First-principles data

## Li5CuO3 in Cmme
r2SCAN results
volume of the unit cell: 316.4 Å³
number of formula units Z: 4
volume per atom: 8.790 Å³

## Fe3Co10Pt in P3m1
EAM (force field) results
volume of the unit cell (Z = 1): 160.2 Å³
volume per atom: 11.44 Å³

## V2FeO3F3 in P21
PBE+U results
volume of the unit cell: 209.9 Å³
number of atoms in the cell: 18

## TaNb2Si3Ge3 in C2
SevenNet-l3i5 (machine-learned potential) results
volume of the unit cell (18 atoms): 281.3 Å³

## GdCu2 in Fd-3m
r2SCAN results
volume of the unit cell: 408.0 Å³
number of atoms in the cell: 24

## WCo3 in P4/mmm
PBEsol results
volume of the unit cell (Z = 2): 93.29 Å³

## Sn2SiSSe5 in P3m1
LDA results
volume of the unit cell (Z = 1): 205.1 Å³
volume per atom: 22.79 Å³

## Ti6Ga2C in Fm-3m
PBEsol results
volume of the unit cell (Z = 4): 531.8 Å³

## Ti2NbMoO8 in Pm
PET-OMat-S (machine-learned potential) results
volume of the unit cell: 140.4 Å³
number of formula units Z: 1

## AuGa4 in Ccce
r2SCAN results
volume of the unit cell: 368.4 Å³
number of formula units Z: 4

## Ti3RhIr2Ga3 in P-62m
r2SCAN results
volume of the unit cell (Z = 1): 134.1 Å³

## Rb5AgAs2 in R-3m
PBEsol results
volume of the unit cell (hexagonal axes, 24 atoms): 846.4 Å³
volume per atom: 35.27 Å³

## CrB-type scandium monosilicide in Cmcm
BEEF-vdW results
volume of the unit cell: 143.9 Å³
number of atoms in the cell: 8
volume per atom: 17.99 Å³

## Ti2Ga in P63/mmc
r²SCAN+D3 results
volume of the unit cell (6 atoms): 94.62 Å³
volume per atom: 15.77 Å³

## CuMo2O7 in C2
r2SCAN results
volume of the unit cell: 544.0 Å³
number of formula units Z: 4
volume per atom: 13.60 Å³

## MoSiC2 in Pmn21
PBEsol results
volume of the unit cell (Z = 2): 91.47 Å³
volume per atom: 11.43 Å³

## SrAuPtSi2 in I-4m2
TM results
volume of the unit cell: 186.6 Å³
number of formula units Z: 2

## Fe2CoNi in Pmmm
MEAM (force field) results
remark: doubtful: it relaxed to a cell whose proportions differ from the given one's by over 8%
volume of the unit cell: 45.93 Å³
number of atoms in the cell: 4

## HfPd7 in Fm-3m
r2SCAN results
volume of the unit cell: 492.2 Å³
number of formula units Z: 4
volume per atom: 15.38 Å³

## GaAlN2 in Pmm2
HSE06 results
volume of the unit cell: 130.6 Å³
number of atoms in the cell: 12
volume per atom: 10.88 Å³

## LiZr3 in Cmcm
GAM results
volume of the unit cell (Z = 4): 353.0 Å³
volume per atom: 22.06 Å³

## InS in Fm-3m
LDA results
volume of the unit cell: 170.9 Å³
number of formula units Z: 4

## MgNi2O4 in I41/amd
r²SCAN+U results
volume of the unit cell: 278.9 Å³
number of formula units Z: 4
volume per atom: 9.960 Å³

## ordered TiRhAs0.5P0.5 in P-4m2
PBEsol results
volume of the unit cell: 95.55 Å³
number of atoms in the cell: 6